| Formula | Symmetry | Theory | Cell volume (24 atoms) [Å³] |
|---|---|---|---|
| zircon-type ScVO4 | I41/amd | PBEsol+U | 278.8 |